Calculated properties

When monoclinic CaLa₂Sb₄Y [P2/m, monoclinic] is calculated with r²SCAN+rVV10, the R(450 nm) is 31 %, the R(550 nm) is 30 %, the R(633 nm) is 30 % and the R(650 nm) is 30 %.
When orthorhombic FeO₄Sb [Cmmm, orthorhombic] is calculated with r²SCAN+U, the electric field gradient V_zz at Fe is -3.35 ×10²¹ V/m², the η_Q(Fe) is 0.82, the electric field gradient V_zz at Sb is 10.8 ×10²¹ V/m², the η_Q(Sb) is 0.85, the Sb quadrupolar coupling magnitude is 142 MHz and the highest-frequency Sb NQR line is 38.5 MHz.
We ran r2SCAN meta-GGA on MnGa2Se4 [I-42m] and found that its mean Mn Bader volume is 15.4 Å^3, its mean Ga Bader volume is 14.6 Å^3 and its mean Se Bader volume is 32.5 Å^3.
We ran r²SCAN+rVV10 on monoclinic ClI₂Ir [C2/m, monoclinic] and found that its m* of holes at 4° from the normal to (100) is 1.9 mₑ, its hole effective mass along b is 2.4 mₑ and its hole effective mass at 4 degrees from the crystallographic c direction is 3.6 mₑ.
When rhombohedral PtS₄W [R3̄m, rhombohedral] is calculated with rev-vdW-DF2, the E_f is -0.5 eV per atom.
We ran r2SCAN meta-GGA on orthorhombic BaGa₃Ru₂ [Cmcm, orthorhombic] and found that its B_0 is 97 GPa.
We ran BEEF-vdW on MnI3 [P63/mcm] (spins up-up-down-down) and found that its net spin moment is 0.0 μ_B/atom.
When cubic Al₂Ta₃ [P4₁32, cubic] is calculated with r2SCAN meta-GGA, the B_0 is 183 GPa.
When monoclinic C₆H₁₄CuN₂O₆ [P2₁, monoclinic] is calculated with r²SCAN+rVV10, the average copper spin moment with its induced spin polarisation included is 1 μB.
We ran r2SCAN meta-GGA on SrCaCu2O4 [Amm2] and found that its K/μ is 2.59, its longitudinal wave velocity is 5.74 km s⁻¹, its shear sound velocity is 2.90 km s⁻¹, its average speed of sound is 3.25 km s⁻¹, its characteristic Debye temperature Θ is 407 K and its minimum phonon thermal conductivity is 1.1 W/mK.
When the sulvanite-type Cu₃VSe₄(100)/PbFCl-type NdSF(001) interface is calculated with r²SCAN+rVV10, the shortest interfacial contact distance is 2.33 Å.
We ran r²SCAN+rVV10 on the cubic Ge(110)/tetragonal ZnSnP₂(110) interface and found that its separation work is 2.19 J/m2, its shortest interfacial contact distance is 2.35 Å and its dipole-induced energy shift at the interface is 0.01 eV.
When monoclinic ordered Sn₀.₂Si₀.₂Ge₀.₆ [C2/m, monoclinic] is calculated with HSEsol, the mixing energy relative to SnSi₄ and SnGe₄ in the C2/m structure is 0.291 meV/atom.
When CuPd(110) on LaScO3(100) (orthorhombic perovskite structure) is calculated with r²SCAN+rVV10, the equilibrium interfacial distance d_0 is 2.02 Å.
We ran r²SCAN+rVV10 on triclinic C₂₆H₃₀Cu₂N₄O₁₀ [P1̄, triclinic] and found that its maximum spin moment within an atomic sphere is 0.67 μB.
When monoclinic C₅STi₆ [C2/m, monoclinic] (at 9 GPa) is calculated with GFN1-xTB (tight binding), the volume is 10 Å^3/atom.
We ran SOGGA on tetragonal As₂HgLi₂Mg [P4̄m2, tetragonal] and found that its E_f is -0.5 eV per atom.
When monoclinic BaBi₂O₄ [C2/m, monoclinic] (+1.2% biaxial strain in the (100) plane) is calculated with HSE06+D3(BJ), the lowest Γ-point phonon frequency excluding acoustic modes (imaginary reported as negative) is 42.25 cm⁻¹.
When Sr2Zn3In5 [Ibam] is calculated with r2SCAN meta-GGA, the minimum Zn–In interatomic distance is 2.63 Å and the minimum Sr–In interatomic distance is 3.41 Å.
We ran r²SCAN+rVV10 on rhombohedral Br₆Na₂RbSb [R3, rhombohedral] and found that its computed minimum vertical gap between the valence and conduction bands is 3.49 eV and its computed band gap including spin-orbit coupling is 3.16 eV.
When trigonal F₆LiRu [P312, trigonal] is calculated with HSE06 hybrid DFT, the lowest Γ-point phonon frequency excluding acoustic modes (imaginary reported as negative) is 119.6 cm⁻¹.
We ran r2SCAN meta-GGA on SrMg2F6 [P-31m] and found that its computed bandgap is 7.9 eV.
When triclinic C₁₂H₁₄CuF₃O₂ [P1̄, triclinic] is calculated with r²SCAN+rVV10 shifted to the HSE06 gap, the n(589 nm) at 4° from the a axis is 1.53, the index of refraction at 589 nm along a principal axis tilted 52° from b is 1.75 and the refractive index (589 nm, 36° from c) is 1.92.
We ran r²SCAN+rVV10 on monoclinic LaS₆Sb₃ [P2₁/m, monoclinic] and found that its electron effective mass along [010] is 0.25 mₑ, its conduction-band effective mass at 5° from the normal to the (001) plane is 0.67 mₑ and its m_e* (5° from [100]) is 3.9 mₑ.